Simulation summary

Within GGA-PBEsol, Cr3SiB4 [No. 47] is found to have a density of 5.77 g/cm³, an energy above competing phases of 34 meV/atom and a states at Fermi level of 0.44 per eV per atom.